DFT results

With r²SCAN+rVV10, we obtain for As2S2Se (P21/c, No. 14) a pressure coefficient dω/dp of the highest optical phonon of 0.3 cm-1/GPa, a mode Grüneisen parameter γ of the highest optical phonon of 0.01, a minimum phonon Gruneisen parameter with a low-frequency cutoff of 50 cm-1 of -0.23 and a bulk modulus of 16 GPa.
With r2SCAN, we obtain for SrCu(OH)4·H2O (P2/c, No. 13) a √⟨u²⟩ per Cartesian component for Sr at 298 K of 0.106 Å, a √⟨u²⟩ per Cartesian component for Cu at 298 K of 0.103 Å, a √⟨u²⟩ per Cartesian component for O at 298 K of 0.127 Å and a √⟨u²⟩ per Cartesian component for H at 298 K of 0.201 Å.
Calculations on Al9NiRu2Ti4 (P4mm, No. 99) with vdW-DF-C09 (remark: doubtful: it includes the strain energy of another functional's geometry) yield an enthalpy of formation of -0.42 eV atom⁻¹.
Calculations on CrCs2I6Li (P-3m1, No. 164) with r²SCAN+U+rVV10 yield a principal EFG component Vzz at the Cs site of 3.18 ×10²¹ V/m², an EFG asymmetry (Cs) of 0.00, a Cs quadrupolar coupling magnitude of 0.263 MHz, a highest Cs NQR frequency of 0.056 MHz, a principal EFG component Vzz at the Li site of 0.016 ×10²¹ V/m² and an EFG asymmetry (Li) of 0.01.